crystal; symmetry; theory; remark; result
triclinic Cu3AlO6 (copper aluminum oxide); P-1; DFT-r2SCAN; -; magnetic moment 0.00 μB/formula unit
MnNi6Cu; Fm-3m; DFT-r2SCAN; -; magnetic moment per formula unit 7.25 μB
Li7Fe6O13; P1; DFT-HSE06; -; magnetic moment 1.00 μB per formula unit
Mn2Ge2STe3; R3m; PBEsol+SOC; not the ground state; magnetic moment 9.86 μB per formula unit
tetragonal Sc5Se4S; I4/m; DFT-PBEsol; -; magnetic moment 0.00 μB per formula unit
rhombohedral CaAl2P2 (calcium aluminum phosphide); R-3m; DFT-r2SCAN; -; total magnetic moment per formula unit 0.00 μB
ZnAl2ZrN4; Pc; DFT-r2SCAN; -; magnetic moment 0.00 μB/formula unit
Ag2PbCuF8; P-1; DFT-r2SCAN; -; total spin moment per formula unit 0.00 μB
Ba9Sb3N2; P-3m1; r²SCAN+rVV10; -; net moment per formula unit 1.03 μB
monoclinic RaSi5PN9; Cc; DFT-r2SCAN; -; total magnetic moment 0.00 μB per formula unit
triclinic ScZr3N5 (scandium zirconium nitride); P-1; r²SCAN+rVV10; -; total magnetic moment 0.00 μB per formula unit
hexagonal intermetallic Ce2ReIr3; P63/mmc; DFT-PBE; -; total magnetic moment per formula unit 0.00 μB